Calculated properties

- HfAgGa in P6̄m2: r²SCAN cell volume 53.47 Å³, number of atoms in the cell 3
- RbSnP in P6₃mc: r²SCAN+rVV10 unit-cell volume (Z = 2) 185.5 Å³, volume per atom 30.92 Å³
- TiSi₂C₃ in P3m1: GGA-PBEsol conventional cell volume (6 atoms) 67.28 Å³
- CrUSe4 in P21/m: r²SCAN+rVV10 volume of the conventional unit cell (12 atoms) 294.8 Å³
- SnSi₃SSe₇ in P1: PET-MAD-S 1.6 (machine-learned potential) cell volume V 325.6 Å³, number of formula units Z 1, volume per atom 27.13 Å³
- ordered W₀.₅Mo₀.₅O₃ in Cmmm: GGA-PBEsol cell volume V 719.3 Å³, number of atoms in the cell 48, volume per atom 14.99 Å³
- ordered Ge₀.₃₇₅Sn₀.₆₂₅ in R3m: GFN1-xTB (tight binding) unit cell volume (hexagonal axes, 24 atoms) 719.9 Å³
- Hg₆SeS₂Te₃ in P31m: Stillinger-Weber (force field) conventional cell volume (12 atoms) 355.5 Å³, volume per atom 29.63 Å³
- LaCu3O6 in P21/m: r²SCAN volume of the conventional unit cell 241.8 Å³, number of atoms in the cell 20
- NaClO3 in P213: rev-vdW-DF2 cell volume V (Z = 4) 283.6 Å³
- Cs₂TiCl₆ (cesium hexachlorotitanate) in Fm3̄m: PET-OMat-S (machine-learned potential) unit cell volume 1185 Å³, number of atoms in the cell 36, volume per atom 32.91 Å³
- Pd₃Ni₂Sb₂ in Ibam: GGA-PBE unit cell volume 445.8 Å³, number of atoms in the cell 28
- NpBN in Cmcm: r²SCAN conventional cell volume 147.1 Å³, number of formula units Z 4
- SOBr₂ in P2₁/m: r²SCAN+D3(BJ)-ATM volume of the conventional unit cell (Z = 2) 216.8 Å³
- CaMgSi₃ in Pmn2₁: GGA-PBEsol unit cell volume (Z = 2) 221.6 Å³
- BiSeBr in Pnma: r²SCAN+rVV10 unit cell volume 357.4 Å³, number of formula units Z 4